{"compound": "In4AlP4Sb", "space_group": "Imm2", "method": "MACE-MPA-0 (machine-learned potential)", "volume of the unit cell [Å³]": 538.7, "number of atoms in the cell": 20, "volume per atom [Å³]": 26.93}
{"compound": "Sn3Ce", "space_group": "#221", "method": "HSEsol", "unit-cell volume [Å³]": 103.5, "number of formula units Z": 1}
{"compound": "SnMg2S4", "space_group": "#121", "method": "DFT (LDA)", "unit cell volume [Å³]": 333.8, "number of atoms in the cell": 14}
{"compound": "C15 Zn2Hf", "space_group": "#227", "method": "B3LYP", "unit cell volume (24 atoms) [Å³]": 409.2, "volume per atom [Å³]": 17.05}
{"compound": "CuNbTi2", "space_group": "#131", "method": "r2SCAN+rVV10", "cell volume [Å³]": 125.0, "number of formula units Z": 2, "volume per atom [Å³]": 15.62}
{"compound": "Sr2ScNbO6", "space_group": "I4/mmm", "method": "SevenNet-l3i5+D3(BJ) (machine-learned potential)", "cell volume [Å³]": 540.0, "number of atoms in the cell": 40}
{"compound": "Be3CaO8", "space_group": "#148", "method": "SevenNet-l3i5 (machine-learned potential)", "conventional cell volume (hexagonal axes) [Å³]": 251.3, "number of atoms in the cell": 36}
{"compound": "BiPb", "space_group": "#63", "method": "r2SCAN+rVV10", "volume of the unit cell (Z = 4) [Å³]": 262.7}
{"compound": "NbTaN2", "space_group": "#6", "method": "DFT (r2SCAN)", "unit cell volume [Å³]": 137.2, "number of formula units Z": 3, "volume per atom [Å³]": 11.43}
{"compound": "AlTaN", "space_group": "#129", "method": "hybrid DFT (HSE06)", "unit-cell volume [Å³]": 80.02, "number of formula units Z": 2}
{"compound": "CrTiZrC", "space_group": "#187", "method": "DFT-PBEsol", "volume of the unit cell [Å³]": 111.7, "number of atoms in the cell": 8}
{"compound": "Zr3Ca5F22", "space_group": "#18", "method": "DFT (r2SCAN)", "volume of the conventional unit cell [Å³]": 730.2, "number of atoms in the cell": 60, "volume per atom [Å³]": 12.17}